- 56.9Al2O3·37.4HfO2·5.7Nb2O5 glass: r²SCAN+rVV10 (remark: a learned potential made the glass) density ρ 5.21 g/cm³
- 66.7TiO2·18.9Ta2O5·6.9Nb2O5·7.5SiO2 glass: r²SCAN+rVV10 (remark: a learned potential made the glass) density ρ 5.33 g/cm³